Computed values

[HSE06 + SOC] RbSc(SO4)2 [P-3m1], electrons: highest power factor over relaxation time (300 K) = 6.2 ×10¹⁰ W/(m K² s), highest power factor over relaxation time (600 K) = 13 ×10¹⁰ W/(m K² s), highest power factor over relaxation time (900 K) = 25 ×10¹⁰ W/(m K² s)
[r2SCAN + SOC] BaCu₂SnS₄ [P3₁21], electron carriers (remark: The undoped crystal's own electrons and holes change the coefficient by 10 μV/K or more up to 10¹⁸ per cm³ at 900 K, and the second set's often at heavier doping and lower temperature too. Those values hang on the gap, and on giving electrons and holes the same relaxation time. r2SCAN usually makes a gap too narrow. HSE06 gives these bands a gap of 1.60 eV): highest power factor over relaxation time (300 K) = 1.5 ×10¹⁰ W/(m K² s), highest power factor over relaxation time (600 K) = 4.1 ×10¹⁰ W/(m K² s), highest power factor over relaxation time (900 K) = 6.8 ×10¹⁰ W/(m K² s)
[HSE06 + SOC] Ca₂MgO₃ [Immm], electron carriers: highest power factor over relaxation time (300 K) = 10 ×10¹⁰ W/(m K² s), highest power factor over relaxation time (600 K) = 34 ×10¹⁰ W/(m K² s), highest power factor over relaxation time (900 K) = 62 ×10¹⁰ W/(m K² s)
[r2SCAN + SOC] MgCd₃Se₄ [P4̄3m], electron carriers: highest power factor over relaxation time (300 K) = 1.5 ×10¹⁰ W/(m K² s), highest power factor over relaxation time (600 K) = 4.1 ×10¹⁰ W/(m K² s), highest power factor over relaxation time (900 K) = 7.3 ×10¹⁰ W/(m K² s)
[r2SCAN + SOC] PrOI [P4/nmm], holes: highest power factor over relaxation time (300 K) = 10 ×10¹⁰ W/(m K² s), highest power factor over relaxation time (600 K) = 26 ×10¹⁰ W/(m K² s), highest power factor over relaxation time (900 K) = 41 ×10¹⁰ W/(m K² s)
[r2SCAN + SOC] Y₂Mo₃O₁₂ [Pba2], holes (remark: The holes are so heavy that they may hop rather than move in bands, which the calculation assumes): highest power factor over relaxation time (300 K) = 1.7 ×10¹⁰ W/(m K² s), highest power factor over relaxation time (600 K) = 2.5 ×10¹⁰ W/(m K² s), highest power factor over relaxation time (900 K) = 2.8 ×10¹⁰ W/(m K² s)
[r2SCAN + SOC] Li₃As [P6₃/mmc], holes (remark: The undoped crystal's own electrons and holes change the coefficient by 10 μV/K or more up to 10¹⁸ per cm³ at 900 K, and the second set's often at heavier doping and lower temperature too. Those values hang on the gap, and on giving electrons and holes the same relaxation time. r2SCAN usually makes a gap too narrow. HSE06 gives these bands a gap of 1.08 eV): highest power factor over relaxation time (300 K) = 7.5 ×10¹⁰ W/(m K² s), highest power factor over relaxation time (600 K) = 24 ×10¹⁰ W/(m K² s), highest power factor over relaxation time (900 K) = 46 ×10¹⁰ W/(m K² s)
[DFT-HSE06] orthorhombic Sc₂Mo₃O₁₂, holes (remark: The holes are so heavy that they may hop rather than move in bands, which the calculation assumes): highest power factor over relaxation time (300 K) = 6.0 ×10¹⁰ W/(m K² s)